Simulation summary

When Ga3AlP2As2 (Pmm2) is calculated with LDA, the volume per atom is 21.0 Å^3/atom. We ran r2SCAN on Nd2AlO3N (I4mm) and found that its energy separation between the two highest valence bands is 0.00 eV. We ran r2SCAN + spin-orbit coupling on Ba3Mg2Cu2P4 (P-3m1) (remark: The undoped crystal's own electrons and holes change the coefficient by 10 μV/K or more up to 10¹⁸ per cm³ at 300 K, up to 10¹⁹ at 600 K and up to 10²⁰ at 900 K, and the second set's often at heavier doping and lower temperature too. Those values hang on the gap, and on giving electrons and holes the same relaxation time. r2SCAN usually makes a gap too narrow. HSE06 gives these bands a gap of 0.72 eV) and found that its Seebeck coefficient at zero doping and T = 300 K is 118 μV K⁻¹, its Seebeck coefficient at zero doping and T = 600 K is 73 μV K⁻¹ and its Seebeck coefficient at zero doping and T = 900 K is 50 μV K⁻¹. We ran PET-OMat-S (machine-learned potential) on Y2RuZn2 (I4/mmm) and found that its volume per atom is 20.5 Å^3/atom.